DFT results

r2SCAN predicts that Rh$_5$IrIn$_6$ (space group P2/m, no. 10) has a hull distance of 11 meV atom⁻¹, an energy of cohesion of 4.52 eV per atom, a D(E$_F$) of 0.32 per eV per atom, a γ$_{band}$ of 9.1 mJ/(mol K²), a ρ of 11.7 g/cm3 and a DFT+SOC formation energy of -0.456 eV per atom.
r2SCAN gives Hf$_2$MnGe$_2$ (space group C2/m, no. 12) a hull distance of 69 meV atom⁻¹, an energy of cohesion of 5.33 eV per atom, a D(E$_F$) of 0.33 per eV per atom, a γ$_{band}$ of 3.90 mJ/(mol K²), a ρ of 10.76 g/cm3 and a DFT+SOC formation energy of -0.587 eV per atom.
r2SCAN+rVV10 predicts that K$_2$Ag$_2$Te$_3$ (space group Cmcm, no. 63) has a hull distance of 45 meV atom⁻¹, an energy of cohesion of 2.85 eV per atom, a D(E$_F$) of 0.08 per eV per atom, a γ$_{band}$ of 1.26 mJ/(mol K²), a ρ of 5.21 g/cm3 and a DFT+SOC formation energy of -0.603 eV per atom.
r2SCAN+rVV10 predicts that stannite Ag$_2$ZnSnTe$_4$ has a hull distance of 37 meV atom⁻¹, an energy of cohesion of 2.90 eV per atom, a D(E$_F$) of 0.011 per eV per atom, a γ$_{band}$ of 0.24 mJ/(mol K²), a ρ of 5.98 g/cm3 and a DFT+SOC formation energy of -0.210 eV per atom.
r2SCAN predicts that GdCoIn$_5$ (space group P4/mmm, no. 123) has a hull distance of 2 meV atom⁻¹, an energy of cohesion of 3.27 eV per atom, a D(E$_F$) of 0.33 per eV per atom, a γ$_{band}$ of 5.46 mJ/(mol K²) and a ρ of 8.45 g/cm3.
r2SCAN gives Ti$_8$Zn (space group I4/mmm, no. 139) a hull distance of 53 meV atom⁻¹, an energy of cohesion of 4.33 eV per atom, a D(E$_F$) of 0.78 per eV per atom, a γ$_{band}$ of 16.47 mJ/(mol K²) and a ρ of 4.87 g/cm3.
r2SCAN predicts that SrAgIn$_{11}$ (space group C2/m, no. 12) has a hull distance of 63 meV atom⁻¹, an energy of cohesion of 2.50 eV per atom, a D(E$_F$) of 0.37 per eV per atom, a γ$_{band}$ of 11.3 mJ/(mol K²) and a ρ of 6.94 g/cm3.
r2SCAN predicts that Y$_4$ScAl$_2$ (space group R-3m, no. 166) has a hull distance of 85 meV atom⁻¹, an energy of cohesion of 4.17 eV per atom, a D(E$_F$) of 1.01 per eV per atom, a γ$_{band}$ of 16.66 mJ/(mol K²) and a ρ of 4.02 g/cm3.
r2SCAN predicts that La$_2$Mn$_3$Ge$_5$ (space group Ibam, no. 72) has a hull distance of 84 meV atom⁻¹, an energy of cohesion of 4.21 eV per atom, a D(E$_F$) of 0.45 per eV per atom, a γ$_{band}$ of 10.7 mJ/(mol K²) and a ρ of 6.82 g/cm3.
r2SCAN gives CaMnPdAs$_2$ (space group I-4m2, no. 119) a hull distance of 88 meV atom⁻¹, an energy of cohesion of 3.81 eV per atom, a D(E$_F$) of 0.45 per eV per atom, a γ$_{band}$ of 5.30 mJ/(mol K²) and a ρ of 6.06 g/cm3.
r2SCAN predicts that CaPdAgSn (space group F-43m, no. 216) has a hull distance of 128 meV atom⁻¹, an energy of cohesion of 3.58 eV per atom, a D(E$_F$) of 0.38 per eV per atom, a γ$_{band}$ of 3.60 mJ/(mol K²), a ρ of 7.68 g/cm3 and a DFT+SOC formation energy of -0.500 eV per atom.
r2SCAN gives W2Mn3Fe (space group R-3m) a hull distance of 142 meV atom⁻¹, an energy of cohesion of 4.91 eV per atom, a D(E$_F$) of 0.73 per eV per atom, a γ$_{band}$ of 10.32 mJ/(mol K²), a ρ of 12.7 g/cm3 and a DFT+SOC formation energy of 0.147 eV per atom.
r2SCAN predicts that Sc$_5$Cu$_2$Sb (space group I4/mcm, no. 140) has a hull distance of 16 meV atom⁻¹, an energy of cohesion of 4.27 eV per atom, a D(E$_F$) of 1.03 per eV per atom, a γ$_{band}$ of 19.36 mJ/(mol K²), a ρ of 4.80 g/cm3 and a DFT+SOC formation energy of -0.466 eV per atom.
r2SCAN predicts that PdCu$_4$Au$_5$ (space group P4/mmm, no. 123) has a hull distance of 9 meV atom⁻¹, an energy of cohesion of 3.75 eV per atom, a D(E$_F$) of 0.28 per eV per atom, a γ$_{band}$ of 6.7 mJ/(mol K²), a ρ of 15.05 g/cm3 and a DFT+SOC formation energy of -0.086 eV per atom.
r2SCAN gives Pd$_8$CuP$_2$ (space group C2/m, no. 12) a hull distance of 26 meV atom⁻¹, an energy of cohesion of 4.33 eV per atom, a D(E$_F$) of 0.42 per eV per atom, a γ$_{band}$ of 10.9 mJ/(mol K²) and a ρ of 10.09 g/cm3.
r2SCAN predicts that Ca3InO (space group P63/mmc) has a hull distance of 22 meV atom⁻¹, an energy of cohesion of 3.85 eV per atom, a D(E$_F$) of 0.35 per eV per atom, a γ$_{band}$ of 4.15 mJ/(mol K²) and a ρ of 3.49 g/cm3.
r2SCAN gives Ca3Pt4Ga4 (space group I-43m) a hull distance of 50 meV atom⁻¹, an energy of cohesion of 4.59 eV per atom, a D(E$_F$) of 0.27 per eV per atom, a γ$_{band}$ of 6.9 mJ/(mol K²), a ρ of 8.58 g/cm3 and a DFT+SOC formation energy of -0.903 eV per atom.
r2SCAN gives Ca$_2$Rh$_2$In (space group C2/c, no. 15) a hull distance of 14 meV atom⁻¹, an energy of cohesion of 4.05 eV per atom, a D(E$_F$) of 0.43 per eV per atom, a γ$_{band}$ of 5.05 mJ/(mol K²) and a ρ of 5.99 g/cm3.
r2SCAN gives La$_3$Ni$_2$Si$_4$ (space group C2/m, no. 12) a hull distance of 18 meV atom⁻¹, an energy of cohesion of 5.24 eV per atom, a D(E$_F$) of 0.58 per eV per atom, a γ$_{band}$ of 12.24 mJ/(mol K²) and a ρ of 5.67 g/cm3.
r2SCAN predicts that ZrAg$_4$ (space group I4/m, no. 87) has a hull distance of 28 meV atom⁻¹, an energy of cohesion of 3.45 eV per atom, a D(E$_F$) of 0.37 per eV per atom, a γ$_{band}$ of 4.40 mJ/(mol K²) and a ρ of 9.67 g/cm3.
r2SCAN gives L10 CoPd a hull distance of 78 meV atom⁻¹, an energy of cohesion of 4.35 eV per atom, a D(E$_F$) of 0.71 per eV per atom, a γ$_{band}$ of 3.36 mJ/(mol K²) and a ρ of 10.46 g/cm3.
r2SCAN gives Zr$_3$In (space group I4/mmm, no. 139) a hull distance of 23 meV atom⁻¹, an energy of cohesion of 5.14 eV per atom, a D(E$_F$) of 0.85 per eV per atom, a γ$_{band}$ of 8.04 mJ/(mol K²) and a ρ of 7.16 g/cm3.
r2SCAN predicts that Ti$_5$Au (space group Cmmm, no. 65) has a hull distance of 69 meV atom⁻¹, an energy of cohesion of 4.66 eV per atom, a D(E$_F$) of 0.59 per eV per atom, a γ$_{band}$ of 8.34 mJ/(mol K²), a ρ of 7.06 g/cm3 and a DFT+SOC formation energy of -0.209 eV per atom.
r2SCAN gives Rh$_5$Ga$_4$Ge (space group P4/mmm, no. 123) a hull distance of 63 meV atom⁻¹, an energy of cohesion of 4.87 eV per atom, a D(E$_F$) of 0.36 per eV per atom, a γ$_{band}$ of 8.5 mJ/(mol K²) and a ρ of 10.51 g/cm3.
r2SCAN predicts that SrIrGaAl$_3$ (space group Pmma, no. 51) has a hull distance of 86 meV atom⁻¹, an energy of cohesion of 4.37 eV per atom, a D(E$_F$) of 0.27 per eV per atom, a γ$_{band}$ of 3.84 mJ/(mol K²), a ρ of 6.04 g/cm3 and a DFT+SOC formation energy of -0.613 eV per atom.
r2SCAN gives Mn$_2$PtGe (space group P4/mmm, no. 123) a hull distance of 10 meV atom⁻¹, an energy of cohesion of 4.45 eV per atom, a D(E$_F$) of 0.42 per eV per atom, a γ$_{band}$ of 3.96 mJ/(mol K²), a ρ of 10.63 g/cm3 and a DFT+SOC formation energy of -0.435 eV per atom.
r2SCAN predicts that BiSc$_6$S$_4$ (space group Cmcm, no. 63) has a hull distance of 17 meV atom⁻¹, an energy of cohesion of 5.19 eV per atom, a D(E$_F$) of 0.52 per eV per atom, a γ$_{band}$ of 13.4 mJ/(mol K²), a ρ of 4.65 g/cm3 and a DFT+SOC formation energy of -1.700 eV per atom.
r2SCAN gives Ni4PtGa3 (space group Pmma) a hull distance of 88 meV atom⁻¹, an energy of cohesion of 4.44 eV per atom, a D(E$_F$) of 0.55 per eV per atom, a γ$_{band}$ of 10.32 mJ/(mol K²), a ρ of 10.82 g/cm3 and a DFT+SOC formation energy of -0.334 eV per atom.
r2SCAN gives BaPtGa6 (space group P4/mmm) a hull distance of 0.0 meV atom⁻¹, an energy of cohesion of 3.66 eV per atom, a D(E$_F$) of 0.28 per eV per atom, a γ$_{band}$ of 5.20 mJ/(mol K²), a ρ of 7.72 g/cm3 and a DFT+SOC formation energy of -0.560 eV per atom.
r2SCAN gives Ba$_2$InO$_4$ (space group I4/mmm, no. 139) a hull distance of 64 meV atom⁻¹, an energy of cohesion of 4.83 eV per atom, a D(E$_F$) of 0.36 per eV per atom, a γ$_{band}$ of 5.95 mJ/(mol K²) and a ρ of 6.35 g/cm3.
r2SCAN gives Ta$_4$NiPt (space group P4/mcc, no. 124) a hull distance of 58 meV atom⁻¹, an energy of cohesion of 7.37 eV per atom, a D(E$_F$) of 0.72 per eV per atom, a γ$_{band}$ of 10.20 mJ/(mol K²), a ρ of 16.36 g/cm3 and a DFT+SOC formation energy of -0.361 eV per atom.
r2SCAN predicts that CaYNi4P4 (space group P4/mmm) has a hull distance of 0.0 meV atom⁻¹, an energy of cohesion of 4.85 eV per atom, a D(E$_F$) of 0.36 per eV per atom, a γ$_{band}$ of 8.5 mJ/(mol K²) and a ρ of 5.79 g/cm3.